Calculated properties

When KHO [Cmc21, no. 36] is calculated with r2SCAN, the lowest optical phonon frequency at Γ (imaginary shown as negative) is 66.38 cm^-1, the average ε_∞ is 2.365 and the mean long-wavelength refractive index is 1.538. When KHO (P21/m) is measured, the refractive index is 1.492 (at 589 nm, middle principal value). When filled skutterudite PrFe4P12 is calculated with BEEF-vdW, the orientation-averaged shear modulus G is 117 GPa, the tensile modulus (isotropic) is 279 GPa, the ν_iso is 0.190, the elastic stiffness coefficient c11 is 313 GPa, the elastic stiffness coefficient c12 is 68.2 GPa and the elastic stiffness coefficient c13 is 68.2 GPa. When Sr6InSi2 [Immm, no. 71] is calculated with r2SCAN, the nearest-neighbour spacing d(Si–Si) is 2.43 Å, the NN Sr–Si separation is 3.18 Å and the NN Sr–In separation is 3.51 Å. When a fluorine-for-tellurium substitution (FTe) in Ag2CdSiTe4 [I-42m, no. 121] is calculated with HSE06, the (0/+1) donor level above the valence band is 1.10 eV and the (0/+1) donor level below the conduction band is 0.01 eV. When MgScPtZn [F-43m] is calculated with r2SCAN+rVV10, the formation enthalpy is -0.76 eV/atom. When Al4SiO8 [C2/m, no. 12] (at a temperature of 300 K) is calculated with r2SCAN, the median MFP of heat-carrying phonons is 50 nm, the median v_g of heat-carrying phonons is 5.3 km/s and the median heat-carrier lifetime is 8.7 ps. When Rb2ZnO2 [Ibam, no. 72] is calculated with r2SCAN, the electron effective mass is 0.35 mₑ. We ran r2SCAN on Mg2RuZn [Imm2, no. 44] and found that its real part ε_1 of the complex permittivity for 633 nm light is 2.6 and its dielectric loss factor ε″ at 633 nm wavelength is 14. When BaSr4Zn2 [Cmmm] is calculated with r2SCAN, the energy above the convex hull is 101 meV per atom, the cohesive energy (E_coh) is 1.76 eV/atom and the density ρ is 3.47 g/cm3. We ran r2SCAN+D3(BJ) on the (001) surface of RbBeF3 [P212121] (12.5 Å film) and found that its surface electron affinity (EA) is 0.35 eV. When MnGa2F6(010) [C2/c, no. 15] (terminated by 2 F, with 2 F beneath, from the bulk band edges) is calculated with HSE06, the surface electron affinity (EA) is 3.89 eV. We ran r2SCAN on the (001) surface of SrAs3 [C2/m] and found that its γ_surf is 0.40 J m-2. We ran r2SCAN+rVV10 on ScAs3S6(100) [P21/m, no. 11] (As-terminated, with 2 S beneath) and found that its computed electronic band gap of the surface is 0.75 eV. We ran r2SCAN on BaNi5Ga3 [Cmcm, no. 63] and found that its orbital-resolved DOS at E_F for Ba 5d (eV⁻¹ per Ba atom) is 0.35, its orbital-resolved DOS at E_F for Ni 3d (eV⁻¹ per Ni atom) is 0.43, its orbital-resolved DOS at E_F for Ga 4s (eV⁻¹ per Ga atom) is 0.042 and its orbital-resolved DOS at E_F for Ga 4p (eV⁻¹ per Ga atom) is 0.34. We ran r2SCAN on Gd3ScO6 [Cmc21, no. 36] and found that its hole effective mass along c is 1.3 mₑ, its effective hole mass parallel to b is 8.2 mₑ and its hole mass along the a-axis is 8.9 mₑ. We ran PBEsol on Ti3Ta2Ir3O(10-10) [P63/mcm, no. 193] and found that its γ_surf is 2.26 J m-2. When Rb4Na2BiSb [P-6m2, no. 187] is calculated with r2SCAN+rVV10, the conduction-band effective mass parallel to the ab plane is 0.13 mₑ and the m_e* along c is 0.17 mₑ. When the carbon-gallium pair (CO–GaSi) in quartz (SiO2) [P3221, no. 154] is calculated with r2SCAN (remark: C_O–Ga_Si(+3) can rearrange into a lower defect; C_O–Ga_Si(+3) may not be converged; C_O–Ga_Si can rearrange into a lower defect; the host may rearrange around C_O–Ga_Si(+3)), the metastable (+2/+3) triple donor level above the valence band is 1.31 eV. When TiTaNiAl5 [P4/mmm] is calculated with HSE12, the computed band gap is 0.00 eV. We ran HSE06 on KNaPaTe3 [P21/m, no. 11] and found that its computed minimum direct band gap is 1.95 eV. We ran r2SCAN with the coupling to phonons on La3ZrO [Pm-3m, no. 221] and found that its linear specific heat coefficient γ_el (r2SCAN, incl. any SOC correction) is 20.43 mJ/(mol K²). We ran r2SCAN on KClO2 [Cmcm, no. 63] and found that its avg. Bader vol. (K) is 19.7 Å3, its avg. Bader vol. (Cl) is 19.2 Å3 and its avg. Bader vol. (O) is 16.2 Å3. We ran r2SCAN on Y5O4(SeO3)2Cl3 [C2/m] and found that its electric field gradient (EFG) V_zz at selenium nuclei is -36.7 ×10²¹ V/m² and its selenium electric field gradient (EFG) asymmetry parameter is 0.10. We ran r2SCAN on Ag9Zn2Al [P4/mmm, no. 123] and found that its electric field gradient (EFG) V_zz at zinc nuclei is 0.20 ×10²¹ V/m², its zinc electric field gradient (EFG) asymmetry parameter is 0.00, its magnitude of e²qQ/h at the Zn site is 0.577 MHz, its maximum zinc nuclear quadrupole resonance (NQR) frequency is 0.173 MHz, its electric field gradient (EFG) V_zz at aluminum nuclei is -0.19 ×10²¹ V/m² and its aluminum electric field gradient (EFG) asymmetry parameter is 0.00.